Task: estimate the G0W0 from r2SCAN result for half-Heusler TiPtSn (F-43m, cubic) (start: r²SCAN).
Answer: least direct gap by G0W0 from r2SCAN 1.73 eV and excess of the least direct gap over the band gap by G0W0 from r2SCAN 0.75 eV

Q: What does G0W0 from r2SCAN give for triclinic Na4P2Se6 (P-1, triclinic) (start: r²SCAN)?
A: The least direct gap by G0W0 from r2SCAN is 3.70 eV and the excess of the least direct gap over the band gap by G0W0 from r2SCAN is 0.13 eV.